BiNpPuO2 [Cmcm] by DFT-r2SCAN -> states at Fermi level with spin-orbit coupling 0.62 per eV per atom
Y₈Ge₅Bi [I-4, no. 82] by DFT-r2SCAN -> states at Fermi level with spin-orbit coupling 0.50 per eV per atom
ScCo₂Sb [Fm-3m, no. 225] by DFT-r2SCAN -> states at Fermi level with spin-orbit coupling 0.16 per eV per atom
TlAmTe₂ [R-3m, no. 166] by r²SCAN+rVV10 -> states at Fermi level with spin-orbit coupling 0.73 per eV per atom
CdInSbSe [R3m] by r²SCAN+rVV10 -> states at Fermi level with spin-orbit coupling 0.002 per eV per atom
Zr₂Pd₃Au₄ [C2/m, no. 12] by DFT-r2SCAN -> states at Fermi level with spin-orbit coupling 0.34 per eV per atom
Ta₂PdSe₂S₄ [C2/m, no. 12] by r²SCAN+rVV10 -> states at Fermi level with spin-orbit coupling 0.16 per eV per atom
CaAu₄Bi₄ [I4/m, no. 87] by r²SCAN+rVV10 -> states at Fermi level with spin-orbit coupling 0.11 per eV per atom